## BaUHg6 (space group P-6m2)
GGA-PBE results
total magnetization per formula unit: 0.00 μB

## YCuSi (space group P6_3/mmc, No. 194)
r²SCAN results
magnetic moment: 0.00 μB/formula unit

## RhIrBe2 (space group I4/mmm, No. 139)
r²SCAN results
net moment: 0.00 μB/formula unit

## Co3Ga2B3 (space group Cmcm, No. 63)
r²SCAN results
remark: the magnetic order is undecided
magnetic moment: 0.00 μB per formula unit

## Ba2Mn2CuP3 (space group P6_3/mmc, No. 194)
r²SCAN results
total magnetic moment: 0.00 μB per formula unit

## Ga2As2HBr (space group R3m)
HSE06+D3 results
total magnetic moment: 0.00 μB/formula unit

## Cd3Mn3S2Se4 (space group P-3m1, No. 164)
HSE results
remark: not the ground state
total spin moment: 15.0 μB per formula unit

## VGeO4 (space group I4_1md, No. 109)
GGA-PBEsol results
remark: other calculations of this phase find no net moment
magnetic moment: 1.00 μB/formula unit

## LaAl2Si2 (space group P-3m1, No. 164)
r²SCAN results
total magnetic moment: 0.00 μB per formula unit

## CdNiC2O6 (space group R-3)
PBEsol+SOC results
remark: another spin order may be lower
magnetic moment: 2.00 μB/formula unit

## Co5Pt2 (space group C2/m, No. 12)
r²SCAN results
magnetic moment: 10.31 μB per formula unit

## CaIn2TiO6 (space group Pnma, No. 62)
r²SCAN results
net magnetic moment: 0.00 μB/formula unit

## PbMgCo2F8 (space group P2/m, No. 10)
r2SCAN+U results
net moment: 0.00 μB/formula unit

## Na2FeCl2F4 (space group C2/m, No. 12)
r2SCAN+U results
magnetic moment per formula unit: 0.00 μB

## silver aluminate (AgAlO2) (space group I-42d, No. 122)
GGA-PBE results
total spin moment per formula unit: 0.00 μB

## Na2BSO4F3 (space group P-1)
r2SCAN+rVV10 results
total magnetic moment: 0.00 μB per formula unit